DFT results

Ba4H4At3I (I4mm, tetragonal) / r²SCAN / ρ_calc: 5.925 g/cm^3 / average nearest-neighbor distance: 3.025 Å / a-axis lattice constant: 6.756 Å / lattice constant c: 16.09 Å / average I-site bond length (9 nearest neighbors): 3.634 Å
Er-Rh-Ga compound ErRhGa (Pnma, orthorhombic) / r²SCAN / ρ_calc: 10.26 g/cm^3 / energy relative to competing phases: -49 meV atom⁻¹ / DOS(E_F): 0.53 per eV per atom